{"formula": "Ta2NbW8", "sg": "C2/m, #12", "xc": "DFT-r2SCAN", "mean atomic volume [Å^3/atom]": 16}
{"formula": "Mg6Ni3Fe2O12", "sg": "C2/m", "case": "start: HSE06", "xc": "DFT (HSE06)", "HSE06 generalized Kohn–Sham gap underlying the G₀W₀ calculation [eV]": 3.17}
{"formula": "Sm3NiAlS7", "sg": "P6_3, #173", "xc": "DFT-r2SCAN", "maximum atomic-sphere spin moment excluding 4f moments [μ_B]": 1.38, "splitting between spin-up and spin-down bands averaged over the top 1 eV of filled states [eV]": 0.022, "mean spin-splitting energy over the first 1 eV of the unoccupied bands [eV]": 0.009, "energy change from the most favourable altermagnetic order to the most favourable competing order [meV per magnetic atom]": 0.0}
{"formula": "(10-11)-oriented Sr3Ag2 surface", "sg": "R-3, #148", "case": "Ag termination above Sr and Sr", "xc": "DFT-r2SCAN", "direction-averaged surface stress (tensile positive) [N/m]": 0.0}
{"formula": "Ba6Zn2MnHfMo2O18", "sg": "Immm, #71", "xc": "DFT-r2SCAN", "maximum local moment m_max [μ_B]": 2.52, "μ0M [T]": 0.00, "ferromagnetic stabilization energy relative to the lowest competing magnetic order [meV per magnetic atom]": -3}
{"formula": "TaRhP", "sg": "Pnma", "case": "(110) surface", "xc": "DFT-r2SCAN", "specific surface energy [J/m²]": 1.8}
{"formula": "C15H11Cl2NOS", "sg": "P-1, #2", "xc": "r²SCAN+rVV10", "electron effective mass at 18° from the c axis [m_e]": 2.4, "me* (25° from [1−10]) [m_e]": 5.0, "me* (6° from [110]) [m_e]": 9.8}
{"formula": "wurtzite ZnO", "sg": "P63mc", "case": "Mo on Zn's site", "xc": "DFT-HSE06", "trap level Et − Ev (+4/+3) [eV]": 0.55, "trap depth Ec − Et (+4/+3) [eV]": 1.97}
{"formula": "TmCrO4", "sg": "I4_122, #98", "xc": "r²SCAN+U", "elastic tensor component C11 [GPa]": 249, "elastic tensor component C12 [GPa]": 74.1, "elastic tensor component C13 [GPa]": 97.5, "elastic tensor component C33 [GPa]": 337, "elastic tensor component C44 [GPa]": 55.5, "elastic tensor component C66 [GPa]": 21.4}
{"formula": "Ba3SiS4O", "sg": "R3m, #160", "xc": "DFT-PBEsol", "total (electronic + ionic) dielectric constant": 12}
{"formula": "FePt (101)/TiIr3 (111) stack", "xc": "r²SCAN+rVV10", "work of separation W_sep [J/m²]": 4.94, "minimum distance across the interface d_min [Å]": 2.59, "contact potential difference [eV]": -0.20}
{"formula": "Li4Y3NpSe8", "sg": "R-3m, #166", "xc": "DFT-r2SCAN", "E(VB) − E(VB−1) in the spin channel of the valence-band maximum [eV]": 0.00}